When triclinic NbS₂F₂ [P-1] is calculated with rVV10, the formation energy is -1.98 eV/atom.
When cubic LiAg₂Ge [Fm-3m] is calculated with DFT (r2SCAN), the energy below which phonons contribute half of the electrical resistivity at 77 K is 6.9 meV.
When tetragonal Ca₂Ir₄Ga₃Al [P-4m2] is calculated with DFT (r2SCAN), the average Ca Bader charge is 1.45 e, the average Ir Bader charge is -1.56 e, the average Ga Bader charge is 0.47 e and the average Al Bader charge is 1.92 e.
We ran DFT (PBEsol) on monoclinic Ru₃Pt₂Ni [C2/m] and found that its bulk elastic modulus is 305 GPa.
We ran r2SCAN+rVV10 on rhombohedral VPt₂S₆ [R-3] (ferromagnetically ordered) and found that its average volume per atom is 18.4 Å^3/atom.
When hexagonal RbNiF₃ is calculated with r2SCAN+U, the bulk elastic modulus is 68 GPa.
We ran r2SCAN with HSE06 band edges on the TiGe₂/Ge(001) contact and found that its n-type Schottky barrier height is 0.61 eV and its p-type Schottky barrier height is 0.04 eV.
We ran r2SCAN+SOC on holes in Sc2GeO5 [C2/c] (remark: The holes are so heavy that they may hop rather than move in bands, which the calculation assumes) and found that its 600 K Seebeck coefficient when doped to 1e+18 carriers per cubic centimeter is 774 μV K⁻¹, its 600 K Seebeck coefficient when doped to 1e+19 carriers per cubic centimeter is 575 μV K⁻¹, its 600 K Seebeck coefficient when doped to 1e+20 carriers per cubic centimeter is 377 μV K⁻¹ and its 600 K Seebeck coefficient when doped to 1e+21 carriers per cubic centimeter is 176 μV K⁻¹.
We ran DFT (r2SCAN) on tetragonal La₃FeSn [P4mm] and found that its lattice parameter along the a axis is 5.263 angstrom, its c lattice constant is 5.200 angstrom, its density ρ is 6.818 g/cm^3 and its mean NN distance is 2.720 angstrom.
When Cd4ZnTe5 [R3m] is calculated with r2SCAN shifted to the HSE06 gap+SOC, the n_o(589 nm) is 2.97 and the c-axis refractive index at 589 nm is 2.99.
When orthorhombic Bi₂CdHfS₆ [Pbcn] (nonmagnetic calculation) is calculated with r2SCAN+rVV10, the density ρ is 6.47 g/cm^3 and the cohesive energy is 4.05 eV/atom.
When cubic MgHfF₆ [Fm-3m] is calculated with DFT (PBEsol), the formation energy is -3.76 eV/atom.
When n-type conduction in cubic Mg₆PdO₈ [Fm-3m] is calculated with r2SCAN+SOC, the 600 K Seebeck coefficient when doped to 1e+18 carriers per cubic centimeter is -660 μV K⁻¹, the 600 K Seebeck coefficient when doped to 1e+19 carriers per cubic centimeter is -462 μV K⁻¹, the 600 K Seebeck coefficient when doped to 1e+20 carriers per cubic centimeter is -268 μV K⁻¹ and the 600 K Seebeck coefficient when doped to 1e+21 carriers per cubic centimeter is -101 μV K⁻¹.
We ran r2SCAN+rVV10 on triclinic C₄H₁₂F₃FeN₂O₄S [P-1] and found that its second-order elastic constant C11 is 77.9 GPa, its second-order elastic constant C12 is 15.3 GPa, its second-order elastic constant C13 is 20.2 GPa, its second-order elastic constant C22 is 40.1 GPa, its second-order elastic constant C23 is 17.3 GPa and its second-order elastic constant C33 is 61.3 GPa.
When PaPS [I4/mmm] is calculated with DFT (r2SCAN), the density of states at the Fermi level with spin-orbit coupling is 1.14 per eV per atom.
When triclinic ZnGa₃Al₂ [P-1] is calculated with DFT (r2SCAN), the formation energy is 0.11 eV/atom.